DFT results

formula; space group; functional; remark; enthalpy of mixing ΔH_mix from the Fddd end members VGa2 and VSi2 [meV atom⁻¹]
orthorhombic V2GaSi3; Fdd2; DFT (PBEsol); doubtful: the reference from which the result counts may be unsound; -14.58